Calculated properties

Task: estimate the SCAN+rVV10 result for Li3HfZr2Se6 (space group P-31m).
Answer: unit-cell volume (Z = 1) 236.3 Å³ and volume per atom 19.70 Å³

Q: What does r2SCAN give for SrInMnO4 (space group I4mm) (remark: not the ground state)?
A: The unit-cell volume is 174.8 Å³ and the number of formula units Z is 2.

Task: estimate the CHGNet 0.3.0 (machine-learned potential) result for Fe5Co2Pt (space group R3m).
Answer: volume of the conventional unit cell (hexagonal axes) 290.8 Å³ and number of formula units Z 3

Task: estimate the r2SCAN result for RbOH (space group Cmc21).
Answer: volume of the conventional unit cell 188.4 Å³ and number of atoms in the cell 12

Q: What does LAK give for V6GaSi (space group Pm-3)?
A: The unit cell volume (Z = 1) is 109.2 Å³.

Task: estimate the PBEsol result for AlSc5GaN7 (space group Cm).
Answer: volume of the conventional unit cell 296.0 Å³ and number of formula units Z 2

Task: estimate the r2SCAN result for ScFe3Co8Ga4 (space group R-3m).
Answer: cell volume V (hexagonal axes, 48 atoms) 566.9 Å³

Task: estimate the r2SCAN result for LiSr2FeN2 (space group P42/mnm).
Answer: conventional cell volume 218.3 Å³, number of formula units Z 2 and volume per atom 18.19 Å³